Within PET-MAD-S 1.6 (machine-learned potential), AlGaSe3 (space group Cc) is found to have a transverse speed of sound in a polycrystal of 2.141 km/s and an elastic Debye temperature of 233.1 K.
Within r²SCAN+rVV10, CeYBr3 (space group C2/m) is found to have a volume of 31 Å³/atom.
Within HSE06 hybrid DFT, Fe7Ga (space group I4/mmm) is found to have a lowest optical phonon at the zone centre (negative if imaginary) of 126.3 cm⁻¹.
Within r²SCAN+rVV10, a film of rhombohedral CaPtF6 (01-12) on monoclinic HfZrO4 (102) [ferroelectric hafnia (210)] is found to have a work of separation of 1.06 J/m², a shortest distance across of 2.10 Å and an interface dipole of 0.30 eV.
Ag3(AsF6)Cl2 (space group C2/m) was studied in r2SCAN meta-GGA, where its electron density of states mass equals 0.52 m_e, its effective density of conduction states at 300 K equals 9.3e+18 per cm³, its distance to the next conduction band equals 2.32 eV, its hole mass equals 1.6 m_e, its hole density of states mass equals 2.1 m_e and its effective density of valence states at 300 K equals 7.7e+19 per cm³.
Within r2SCAN meta-GGA, RbMgBO3 (space group C2/m) is found to have a volume of 16 Å³/atom.
La2MgAg3Zn4 (space group P-4m2) was studied in r2SCAN meta-GGA, where its nearest neighbours (Ag–Zn) equals 2.62 Å, its nearest neighbours (Mg–Zn) equals 2.73 Å and its nearest neighbours (La–Ag) equals 3.26 Å.
Y2InSi (space group P2_1/m) was studied in r2SCAN meta-GGA, where its plasma frequency equals 3.20 eV, its rms Fermi velocity equals 3.86 ×10⁵ m/s, its resistivity times mean free path equals 19.6 ×10⁻¹⁶ Ω m², its lowest plasma frequency equals 1.82 eV, its highest plasma frequency equals 4.59 eV and its resistivity times mean free path along best axis equals 9.63 ×10⁻¹⁶ Ω m².
Within HSE06+D3, HgCdTe2 (space group P3_221) is found to have a formation energy of -0.3 eV/atom.
Within r2SCAN meta-GGA, CaYPdAu (space group Amm2) is found to have a wavelength (dip in reflectance) of 610 nm and a reflectance (dip in reflectance) of 47 %.
Within MN12-SX, GaBP2 (space group P-4m2) (ε = +1% along [001], all other strain components zero) is found to have a calculated smallest direct gap of 1.524 eV.
NbIrAl (space group P-62m) was studied in r2SCAN meta-GGA, where its electrons per atom (filled shells, Nb 4d) equals 4.2, its band centre from the Fermi level (filled shells, Nb 4d) equals -2.93 eV, its electrons per atom (filled shells, Ir 5d) equals 7.9, its band centre from the Fermi level (filled shells, Ir 5d) equals -3.74 eV, its electrons per atom (filled shells, Al 3p) equals 2.3 and its band centre from the Fermi level (filled shells, Al 3p) equals -3.88 eV.
Within r²SCAN+U, Ni16CoSi7O32(1 1 0) surface (space group P-43m) (remark: may be polar) is found to have a surface energy of 2.0 J/m2.
La2Rh3CuGe4 (space group P-4m2) was studied in r2SCAN meta-GGA, where its colour CIELAB (L*) equals 73, its colour CIELAB (a*) equals 3, its colour CIELAB (b*) equals 5 and its colour CIELAB (C*) equals 6.
Within r²SCAN+rVV10 shifted to the HSE06 gap, AuPSe4 (space group P-1) is found to have a calculated onset above band gap of 0.26 eV, an onset of direct absorption at 10 per μm of 2.28 eV, a direct absorption at 589 nm of 7.4 per μm and an efficiency of an ideal solar cell 0.5 μm thick by direct absorption of 20.8 %.
Within r2SCAN meta-GGA, CaMgPd2 (space group P4/mmm) is found to have an electrons per atom (filled shells, Pd 4d) of 9.7 and a band centre from the Fermi level (filled shells, Pd 4d) of -2.97 eV.